Computed values

| Compound | Symmetry | Case | Functional | Remark | Result |
|---|---|---|---|---|---|
| CuZnPu₂O₈ | Cmmm | - | r²SCAN+U | - | 5f orbital population per Pu atom (occupied states) 4.7; mean energy of the filled plutonium 5f states measured from the valence band edge -1.96 eV; 2p orbital population per O atom (occupied states) 4.6; mean energy of the filled oxygen 2p states measured from the valence band edge -2.91 eV |
| TiIrCoAl | F4̄3m | pressurized to 12 GPa | SevenNet-l3i5 (machine-learned potential) | - | lowest zone-centre optic mode frequency (negative when imaginary) 136.5 cm⁻¹ |
| La2YAg2 | P21/m | - | r2SCAN | - | density of states at the Fermi level 0.91 per eV per atom |
| TiV₂C₃ | Immm | spin-orbit: if heavy | r²SCAN with the coupling to phonons | - | electronic heat capacity coefficient calculated with r2SCAN, after any correction for spin-orbit interaction 9.74 mJ/(mol K²) |
| Y₄AsTe₃ | Cmmm | - | r²SCAN+rVV10 | - | magnetic moment 0.00 Bohr magnetons per atom |
| Pd₈Ag | I4/mmm | - | r2SCAN | - | real part of the dielectric function at 633 nm -14; imaginary part of the relative permittivity at 633 nm 19 |
| BaIn2F8 | C2/m | at 300 K | r2SCAN | - | κL 3.0 W/m·K; lattice thermal conductivity κl in the absence of isotopic disorder 3.0 W/m·K; lattice thermal conductivity κL for 100 nm grains 2.5 W/m·K; lattice heat diffusivity 1.1 mm²/s; CV per unit volume 2.79 MJ/(m³ K); heat-capacity-weighted relative anharmonic linewidth (% of phonon frequency) 4.5 |
| ZnAl₄S₇ | Pmn2₁ | T/K = 600 | r²SCAN+rVV10 | - | 50% thermal conductivity accumulation frequency at 100 nm grain size 49 cm⁻¹; 90% thermal conductivity accumulation frequency at 100 nm grain size 199 cm⁻¹ |
| SrH2CaO2BrCl | Cm | - | G0W0+BSE | - | Eb^exc of the direct-exciton ground state 0.669 eV; energy of the lowest optically active exciton 6.281 eV; refractive index at 589 nm including excitonic effects 1.751 |
| α-gallium(III) nitride | - | O incorporated on the N sublattice next to Si incorporated on the Ga sublattice | HSE06 | - | spin magnetic moment in the +2 charge state 0 μB; spin magnetic moment in the 0 charge state 0 μB |
| MgSnF4 | C2 | - | DD-RSH-CAM | - | calculated band gap energy Eg from DD-RSH-CAM 6.04 eV |
| Ba2GeS4 | Pnma | (001) surface, ending in Ba over 2 S, from the bulk band edges | HSE06 | - | VBM depth below vacuum 5.15 eV |
| ordered Hg₀.₅Zn₀.₅S | R3m | (011̄8) slab | r²SCAN+rVV10 | - | surface energy per unit area 0.48 J/m^2 |
| SrWF6 | Fm-3m | started as Fm-3m | PET-MAD-S 1.6 (machine-learned potential) | - | mean atomic volume 21.2 Å³/atom |
| NpS2Br2 | C2/m | - | r²SCAN+rVV10 | - | unsigned on-site spin magnetic moment (Np, w/ SOC) 2.85 μB |
| InAl₂As₃ | Cc | conduction-band electrons | HSE06 + spin-orbit coupling | - | peak relaxation-time-normalized power factor at 300 K with S at least 100 μV K⁻¹ in absolute value 9.8 ×10¹⁰ W/(m K² s); peak relaxation-time-normalized power factor at 600 K with S at least 100 μV K⁻¹ in absolute value 33 ×10¹⁰ W/(m K² s) |
| TiNb₃Mo | Cm | - | r2SCAN | - | elastic stiffness constant C11 232 GPa; elastic stiffness constant C12 154 GPa; elastic stiffness constant C13 138 GPa; elastic stiffness constant C22 236 GPa; elastic stiffness constant C23 147 GPa; elastic stiffness constant C33 239 GPa |
| In₄S₃ | Pnnm | - | HSE06 | - | calculated minimum direct band gap 1.05 eV; calculated electronic band gap Eg with SOC included 1.03 eV |
| In₀.₀₅Sb₀.₃₈Se₀.₅₇ glass | - | - | r²SCAN with HSE06's shift | a learned potential made the glass; this method failed a lab check: Tauc gap, between like materials | calculated optical band gap Eg from the Tauc plot 1.22 eV |
| chalcopyrite cadmium silicon arsenide | - | wavelength: 850, thickness: 800, diameter: 10, bias: 2.8, gap: HSE06, bands: hse06 | AMSET (on HSE06's bands) | - | μn (photodiode) 2173.5 cm²/Vs; μp in the photodiode 376.4 cm²/Vs |
| La₃Cu₂Ag₂ | C2/m | - | r2SCAN | - | bare conduction-electron plasma energy Ep 3.00 eV; smallest principal Drude plasma energy ħω_p 2.45 eV; lowest plasmon excitation energy 11.16 eV; Q_LSP (−ε′/ε″) at 633 nm 0.88; total solar absorptance of an opaque surface 36 %; visible light transmittance of a 10 nm film 42 % |
| La₃Ir₇Ge₂ | R3̄m | - | r2SCAN | - | minimum iridium–germanium bond distance d_min 2.49 angstrom; first-neighbor distance r(Ir–Ir) 2.70 angstrom; minimum lanthanum–iridium bond distance d_min 3.19 angstrom; minimum lanthanum–germanium bond distance d_min 3.23 angstrom |
| delafossite AgFeO2 | R-3m | at 300 K | r²SCAN+U | - | lattice contribution to the thermal conductivity along a within one grain of size 100 nm 12 W/m·K; b-axis κph within one 100 nm crystallite 12 W/m·K; phonon thermal conductivity in the c direction inside one 100 nm grain 15 W/m·K |
| CsB₃H₈ (caesium octahydrotriborate) | Cmcm | - | r2SCAN | - | max. EO coefficient rij 0.00 pm/V; maximum n³r 0.00 pm/V; max. EO figure of merit n³r/εr (εr parallel to the field) 0.00 pm/V |
| B₀.₅₂C₀.₄₈ glass (ρ = 2.981 g/cm³) | - | - | r²SCAN+rVV10 | a learned potential made the glass; the glass is under strong stress | minimum thermal conductivity κ_min at 300 K from the Cahill model 1.9 W/m·K; Cahill–Pohl κ_min in the high-temperature limit 5.1 W/m·K; longitudinal wave velocity 14.4 km s⁻¹; shear wave velocity 8.47 km s⁻¹ |
| Fe₆CoRh₅ | Immm | - | r²SCAN + spin-orbit coupling | - | Co orbital moment for magnetization along the b axis 0.058 μB |
| Tl(H₂S)(SH) | P1̄ | - | r²SCAN+rVV10 | - | shear modulus μ 4.9 GPa; E 12.7 GPa; ν 0.30; ρ_calc 4.14 g cm⁻³; modulus of hydrostatic compression 9.9 GPa; A^U 2.0 |
| Ba₂NiCu | Amm2 | in the Ba₂PtCu lattice | PBEsol | - | mean nearest-neighbour distance 2.749 angstrom; average distance from the Ni site to its 2 nearest neighbors 2.454 angstrom |
| VAgGa | P4/nmm | - | HSE06 | - | ΔHf -0.16 eV/atom |
| LaLu(BO₃)₂ | P2₁/m | - | r2SCAN | - | mean atomic volume 11.7 Å³/atom |
| SnSiO4 | P312 | P312 order with 12% unlike pairs | RS-DDH | - | calculated bandgap 5.92 eV |
| CaCoSn | P4/nmm | - | r²SCAN+rVV10 | - | density of states within about 0.2 eV of the Fermi energy 0.569 states/eV per atom; near-EF spin polarization -14.91 %; maximum site-projected spin moment 1.657 μB |